## monoclinic Ba<sub>2</sub>N<sub>2</sub>Te [C2/m]
PBEsol results
unit cell volume: 267.3 Å³
number of atoms in the cell: 10

## triclinic HgAlI<sub>4</sub> [P-1]
r²SCAN+rVV10 results
unit cell volume: 462.5 Å³
number of formula units Z: 2